* hexagonal TmRh6As4 (space group #187): r²SCAN cell volume V 169.7 Å³, number of formula units Z 1, volume per atom 15.43 Å³
* Li3N (space group Pm-3m): GGA-PBEsol volume of the unit cell 57.34 Å³, number of atoms in the cell 4
* HfTiMoCo (space group P4mm): PET-OMat-S (machine-learned potential) unit cell volume (4 atoms) 62.99 Å³, volume per atom 15.75 Å³
* tetragonal iron trialuminide (space group #136): r²SCAN unit cell volume 243.8 Å³, number of formula units Z 4